Calculated properties

DFT-r2SCAN gives TaNi2Cu [Pmmm] (on the lattice of TaPt2Cu) (remark: without LO-TO splitting) a maximum zone-center phonon frequency (no LO-TO splitting) of 154 cm^-1.

DFT-r2SCAN predicts that intermetallic Y2Mg2Fe [#139] has a formation enthalpy of 0.0 eV atom⁻¹.

r²SCAN+rVV10 gives orthorhombic LaRh(010) deposited on cubic LiF(100) (remark: this method failed a lab check: work of separation) an ideal work of separation of 0.390 J/m².

r²SCAN+rVV10 gives Se2Te [#166] (remark: has imaginary modes) a largest imaginary phonon frequency of -33 cm^-1.

DFT-r2SCAN gives As4Sc5Se [#87] a rigidity modulus of 63.2 GPa, a tensile modulus of 154 GPa, a Poisson's coefficient ν of 0.22, a volumetric mass density of 4.89 g/cm³, a B of 91.6 GPa and a universal anisotropic index of 0.34.

DFT-r2SCAN gives Ag2Nb4O11 [R-3c] a basal-plane hole effective mass of 6.6 m₀ and a mh* (∥ c) of 2.2 m₀.

rVV10 gives ordered MoSe0.5Te1.5 [#6] (+3% [100] uniaxial strain, lateral dimensions fixed) (remark: without LO-TO splitting) a maximum zone-center phonon frequency (no LO-TO splitting) of 288 cm^-1.

DFT-HSE06 predicts that Ge2KN3 [#36] has a calculated Eg^dir of 3.25 eV and a calculated fundamental gap including spin–orbit effects of 3.25 eV.

DFT-r2SCAN predicts that intermetallic Pd2Pt4Sn [#1] has an electronic density of states N(EF) with SO coupling of 0.88 per eV per atom.

SevenNet-0 (machine-learned potential) predicts that RbKTe [P4/nmm] has a lowest optical phonon frequency at Γ (imaginary shown as negative) of 39.55 cm^-1.

r²SCAN+U gives Co3MnO8 (cobalt manganese oxide) [#186] a K/μ of 1.78, a vl of 7.33 km/s, a shear sound velocity of 4.15 km/s, a mean sound velocity vm of 4.62 km/s, a ΘD of 648 K and a glass limit of κ_lat of 1.9 W m-1 K-1.

r²SCAN+rVV10 predicts that RbYMnSe3 (rubidium yttrium manganese selenide) [#63] has a centroid of the occupied Se 4p PDOS (E_VBM = 0) of -1.99 eV.